According to vdW-DF-C09, monoclinic PdIrGe (#6) has a unit-cell volume of 135.2 Å³ and a number of formula units Z of 3.
According to PET-MAD-S 1.6 (machine-learned potential), hexagonal Lu3Sb2Te (#194) has a unit-cell volume (12 atoms) of 331.0 Å³.
At the r²SCAN level, rhombohedral BiZnO3 (#146) shows a cell volume V (hexagonal axes) of 380.4 Å³, a number of atoms in the cell of 30 and a volume per atom of 12.68 Å³.
According to GGA-PBE, tetragonal BaMnSbBi (#139) has a unit-cell volume of 507.0 Å³ and a number of formula units Z of 4.
At the HSE06 level, rhombohedral RuCu3Al3 (#160) shows a cell volume (hexagonal axes) of 288.0 Å³ and a number of formula units Z of 3.
According to r2SCAN+rVV10, orthorhombic GdReO4Br2 (#63) has a volume of the conventional unit cell of 877.4 Å³ and a number of atoms in the cell of 32.
At the GGA-PBE level, cubic WCu2Al (#225) (remark: doubtful) shows a cell volume V of 218.4 Å³ and a number of formula units Z of 4.
According to r2SCAN+rVV10, monoclinic NiCo5 (#10) has a cell volume of 63.62 Å³ and a number of formula units Z of 1.
According to PET-OMat-S (machine-learned potential), monoclinic Sr3PN (#8) has a volume of the unit cell of 846.9 Å³ and a number of atoms in the cell of 30.
At the r2SCAN+U level, trigonal Rb3CdNp2O9 (#156) shows a conventional cell volume (15 atoms) of 237.2 Å³.
According to r2SCAN+rVV10, tetragonal RaTeI (#100) has a unit-cell volume of 1005 Å³ and a number of formula units Z of 8.
At the GFN1-xTB (tight binding) level, monoclinic SnGeSi6C8 (#8) shows a volume of the unit cell of 371.4 Å³ and a number of atoms in the cell of 32.
At the GAM level, La2YO3 (P-3m1) shows a volume of the conventional unit cell (6 atoms) of 100.4 Å³ and a volume per atom of 16.73 Å³.
At the r²SCAN level, monoclinic PdCo3Ge2Si2 (#6) shows a volume of the unit cell of 103.8 Å³ and a number of atoms in the cell of 8.
According to GGA-PBEsol, layered LiTiO2 (#166) has a conventional cell volume (hexagonal axes, Z = 3) of 106.1 Å³.
At the SevenNet-l3i5+D3(BJ) (machine-learned potential) level, monoclinic Mg2In2O5 (#12) shows a unit cell volume of 431.7 Å³ and a number of atoms in the cell of 36.
According to r2SCAN+U, orthorhombic FeTaV2O8 (#71) has a volume of the conventional unit cell of 251.5 Å³ and a number of atoms in the cell of 24.
According to r²SCAN, tetragonal Hg2SiGeP4 (#82) has a volume of the unit cell of 348.2 Å³ and a number of formula units Z of 2.
At the GGA-PBEsol level, AuCu (R-3m) shows a unit cell volume (hexagonal axes) of 86.94 Å³, a number of atoms in the cell of 6 and a volume per atom of 14.49 Å³.
At the r²SCAN level, monoclinic GaB3As3Sb (#8) shows a unit-cell volume (Z = 2) of 271.1 Å³ and a volume per atom of 16.95 Å³.
According to r²SCAN, tetragonal Al2Se2Te (#109) has a conventional cell volume (Z = 4) of 577.9 Å³ and a volume per atom of 28.89 Å³.
According to r2SCAN+D3(BJ), CuO2 (P42/mnm) has a unit cell volume (6 atoms) of 55.54 Å³.
According to GGA-PBE, hexagonal CdCo6Ge6 (#191) has a unit cell volume (Z = 1) of 174.7 Å³ and a volume per atom of 13.44 Å³.
At the LDA level, orthorhombic Pb6Te3Se2S (#25) shows a unit cell volume (Z = 1) of 350.6 Å³.